{"formula": "Ni₃InSn₂", "sg": "P6/mmm", "xc": "PBEsol+DMFT", "Sommerfeld coefficient γ [mJ/(mol K²)]": 5.256}
{"formula": "HfCrGa₂", "sg": "Pnma", "xc": "r2SCAN", "E above hull [meV/atom]": 24, "atomization energy per atom [eV atom⁻¹]": 4.24, "total DOS at the Fermi energy [per eV per atom]": 0.45, "Sommerfeld constant without mass enhancement [mJ/(mol K²)]": 4.24, "ρ [g/cc]": 9.38, "spin-orbit-corrected formation energy per atom [eV atom⁻¹]": -0.360}
{"formula": "Ca2FeTaO6", "sg": "P21/c", "xc": "r2SCAN+U", "phonon entropy at 50 K [J/(mol K)]": 9, "phonon entropy at 100 K [J/(mol K)]": 43, "phonon entropy at 200 K [J/(mol K)]": 126, "phonon entropy at 298 K [J/(mol K)]": 197, "phonon entropy at 600 K [J/(mol K)]": 349, "phonon entropy at 1000 K [J/(mol K)]": 471}
{"formula": "La₂Ni₃RhAs₄", "sg": "P4̄m2", "xc": "r2SCAN", "atomization energy per atom [eV atom⁻¹]": 4.82, "total DOS at the Fermi energy [per eV per atom]": 0.40, "Sommerfeld constant without mass enhancement [mJ/(mol K²)]": 9.3, "ρ [g/cc]": 8.15}
{"formula": "non-crystalline Si₀.₅₈Zn₀.₂₇La₀.₁₅Ox", "xc": "r2SCAN+rVV10", "remark": "a learned potential made the glass", "S_vib at T = 300 K [k_B per atom]": 2.14, "ZPE [meV/atom]": 87.2}
{"formula": "Sc₄W₂In₃C₃", "sg": "C2/c", "xc": "r2SCAN", "E above hull [meV/atom]": 0.0, "atomization energy per atom [eV atom⁻¹]": 5.74, "total DOS at the Fermi energy [per eV per atom]": 0.31, "Sommerfeld constant without mass enhancement [mJ/(mol K²)]": 8.6, "ρ [g/cc]": 7.75, "spin-orbit-corrected formation energy per atom [eV atom⁻¹]": -0.556}
{"formula": "Ca2Rh", "sg": "Fm-3m", "xc": "r2SCAN, harmonic", "edge wavenumber ratio ν_high/ν_low for the first gap in the r2SCAN lattice vibration spectrum (1 in the absence of a gap)": 1, "zero-point energy EZP from r2SCAN phonons [meV/atom]": 23.1, "vib. entropy (298 K, r2SCAN) [J/(mol K)]": 122.7}
{"formula": "Cs₂LiInCl₆", "sg": "R3̄m", "xc": "r2SCAN+rVV10", "CV,m at 50 K [J/(mol K)]": 107, "CV,m at 100 K [J/(mol K)]": 179, "CV,m at 200 K [J/(mol K)]": 225, "CV,m at 298 K [J/(mol K)]": 238, "CV,m at 600 K [J/(mol K)]": 246, "CV,m at 1000 K [J/(mol K)]": 248}